When Sc6AlAs2 (No. 189) is calculated with r2SCAN, the cell volume V (Z = 1) is 189.3 Å³.

When Ag3VTe4 (No. 215) is calculated with HSE06, the cell volume V (Z = 1) is 274.1 Å³.

When BiSnCl5 (No. 2) is calculated with r2SCAN+rVV10, the cell volume V (Z = 2) is 364.0 Å³.

When YRu3AlSn (P-6m2) is calculated with r2SCAN, the cell volume V is 108.9 Å³ and the number of formula units Z is 1.